DFT results

bond-order (force field) predicts that CdZnTe2 (R3m) has a wavenumber of the lowest-lying optical phonon at the Brillouin zone centre (negative if imaginary) of 62.15 cm-1. GGA-PBEsol gives tetragonal silver bismuth sulfide Ag3BiS4 (I-42m, no. 121) a wavenumber of the lowest-lying optical phonon at the Brillouin zone centre (negative if imaginary) of 42.17 cm-1. B3LYP predicts that tetragonal NaLiTeO4 (I-4, no. 82) (uniaxially strained by +1.6% along [110]) has a wavenumber of the lowest-lying optical phonon at the Brillouin zone centre (negative if imaginary) of 143.6 cm-1. MACE-MPA-0 (machine-learned potential) gives monoclinic B3AlN3As (Cm, no. 8) a wavenumber of the lowest-lying optical phonon at the Brillouin zone centre (negative if imaginary) of 184.9 cm-1.